Simulation summary

zinc-blende GaBi in F-43m was studied in PET-MAD-S 1.6 (machine-learned potential), where its unit cell volume equals 256.9 Å³ and its number of atoms in the cell equals 8.
Within PBEsol, GaAlN2 in P3m1, no. 156 is found to have a unit cell volume (12 atoms) of 131.0 Å³.
L12 Pt3Al was studied in r²SCAN, where its unit cell volume (4 atoms) equals 58.89 Å³.
Within SCAN, TiGa2 in P6/mmm, no. 191 is found to have a unit cell volume of 45.95 Å³ and a number of atoms in the cell of 3.
Within r²SCAN, PrRuGe in P4/nmm, no. 129 is found to have a unit cell volume of 129.1 Å³ and a number of atoms in the cell of 6.
Ca2Ir3Si in R-3m, no. 166 was studied in r²SCAN, where its unit cell volume (hexagonal axes) equals 309.4 Å³ and its number of atoms in the cell equals 18.
HfSeH2 in R3m was studied in vdW-DF-cx, where its unit cell volume (hexagonal axes) equals 141.7 Å³, its number of formula units Z equals 3 and its volume per atom equals 11.80 Å³.
Within PBEsol, Ba2Cu4Sn3Bi in P-4m2, no. 115 is found to have a unit cell volume (Z = 1) of 232.4 Å³.
Within HSE06, Na2TiO3 in Cmc21 is found to have a unit cell volume of 353.3 Å³ and a number of formula units Z of 4.
Within r²SCAN, K4MgWN4 in I222, no. 23 is found to have a unit cell volume (20 atoms) of 372.6 Å³ and a volume per atom of 18.63 Å³.
Within r2SCAN+U, Cs2MgCrF6 in P4/mmm is found to have a unit cell volume (Z = 1) of 154.6 Å³ and a volume per atom of 15.46 Å³.
Within AM05, Ag3NbSeTe3 in R3m, no. 160 is found to have a unit cell volume (hexagonal axes, 24 atoms) of 628.2 Å³.
Li7O2I3 in I4/mmm, no. 139 was studied in WC, where its unit cell volume equals 393.1 Å³ and its number of atoms in the cell equals 24.
CsMgAuTe2 in Cmme, no. 67 was studied in r2SCAN+SOC, where its unit cell volume equals 726.2 Å³ and its number of atoms in the cell equals 20.
Within PBEsol, HfTe in I41md, no. 109 is found to have a unit cell volume of 183.0 Å³, a number of formula units Z of 4 and a volume per atom of 22.87 Å³.
MnAlSi in I4/mmm, no. 139 was studied in r²SCAN, where its unit cell volume (12 atoms) equals 160.5 Å³.
KNaTa2O6 in Amm2, no. 38 was studied in PET-OMat-S (machine-learned potential), where its unit cell volume equals 256.7 Å³, its number of formula units Z equals 2 and its volume per atom equals 12.83 Å³.
SiSeS in P3221, no. 154 was studied in r²SCAN, where its unit cell volume (Z = 12) equals 1419 Å³.
PdNiCuSb in Pmmm, no. 47 was studied in r²SCAN, where its unit cell volume equals 57.63 Å³ and its number of formula units Z equals 1.
Within rev-vdW-DF2, PtTe in R-3m is found to have a unit cell volume (hexagonal axes) of 277.9 Å³ and a number of formula units Z of 6.
Within HISS, HfNb6C2N5 in Imm2 is found to have a unit cell volume (28 atoms) of 301.9 Å³ and a volume per atom of 10.78 Å³.
Within r²SCAN, Mg2Pd in P-3m1, no. 164 is found to have a unit cell volume (6 atoms) of 104.1 Å³ and a volume per atom of 17.34 Å³.
Zr4FeCo in I422 was studied in MACE-MPA-0 (machine-learned potential), where its unit cell volume (Z = 2) equals 222.5 Å³ and its volume per atom equals 18.54 Å³.
TiGeO4 in P21212, no. 18 was studied in PBEsol, where its unit cell volume equals 116.2 Å³ and its number of formula units Z equals 2.
Si in C2/m, no. 12 was studied in GFN1-xTB (tight binding), where its unit cell volume equals 365.7 Å³ and its number of atoms in the cell equals 16.
Sm2Te5 in Cmcm was studied in r2SCAN+rVV10, where its unit cell volume (Z = 4) equals 849.0 Å³.
ScHf2Rh4Zn in R-3m, no. 166 was studied in r²SCAN, where its unit cell volume (hexagonal axes) equals 384.2 Å³, its number of formula units Z equals 3 and its volume per atom equals 16.01 Å³.
TaSn2S2Se4 in C2/m, no. 12 was studied in r2SCAN+D3(BJ), where its unit cell volume equals 438.6 Å³ and its number of formula units Z equals 2.
Within PET-MAD-S 1.6 (machine-learned potential), Ba2SnSb2 in C2/m is found to have a unit cell volume of 361.2 Å³, a number of formula units Z of 2 and a volume per atom of 36.12 Å³.
InTa2N2 in P21/c, no. 14 was studied in r²SCAN, where its unit cell volume (80 atoms) equals 1095 Å³.
Ti2Nb2Ru in R-3m, no. 166 was studied in PET-OMat-S (machine-learned potential), where its unit cell volume (hexagonal axes, Z = 3) equals 250.2 Å³.
spinel CdIn2O4 was studied in r2SCAN+rVV10, where its unit cell volume (56 atoms) equals 771.7 Å³ and its volume per atom equals 13.78 Å³.